Simulation summary

intermetallic TiTaCu₂ [Pmmm] by PET-OMat-S (machine-learned potential) → lowest optical phonon at the zone centre (negative if imaginary) 101.7 cm⁻¹
rocksalt scandium monosulphide by vdW-DF-cx → density of states within about 0.4 eV of the Fermi level 0.505 states/eV per atom
FeTc2O4 [Imm2] by r²SCAN → largest atomic moment 3.19 μB, magnetisation 0.00 T
ScInAlN₃ (scandium indium aluminum nitride) [P3m1] by GGA-PBEsol → static dielectric constant 34.1